{"formula": "Sc2CoSb2", "sg": "Pn-3m", "xc": "r2SCAN", "magnetic moment [μB/atom]": 0.00}
{"formula": "In2Ni7Si8O26", "sg": "P1", "xc": "r2SCAN+U", "remark": "the magnetic order is undecided", "magnetic moment [μB/atom]": 0.14}
{"formula": "OsFeNa2O6", "sg": "P21/c", "xc": "r2SCAN", "magnetic moment [μB/atom]": 0.40}
{"formula": "Sc2Y2Ba3O9", "sg": "R-3", "xc": "PBE", "magnetic moment [μB/atom]": 0.00}
{"formula": "LaSbOSe2", "sg": "P2/c", "xc": "r2SCAN", "magnetic moment [μB/atom]": 0.00}
{"formula": "BiAu2Ca2", "sg": "Cmmm", "xc": "PBE", "magnetic moment [μB/atom]": 0.00}
{"formula": "Sn2RbCsI6", "sg": "Fm-3m", "xc": "HSEsol", "magnetic moment [μB/atom]": 0.00}
{"formula": "AlLa3C", "sg": "R3m", "xc": "r2SCAN", "magnetic moment [μB/atom]": 0.00}
{"formula": "elpasolite VKCs2F6", "xc": "PBE", "magnetic moment [μB/atom]": 0.20}
{"formula": "Zr2ScICl6", "sg": "P312", "xc": "r2SCAN+rVV10", "magnetic moment [μB/atom]": 0.00}
{"formula": "FeAgRb2Cl6", "sg": "Fm-3m", "xc": "r2SCAN+U+rVV10", "magnetic moment [μB/atom]": 0.00}
{"formula": "PtCo2CaO6", "sg": "C2/m", "xc": "r2SCAN", "magnetic moment [μB/atom]": 0.00}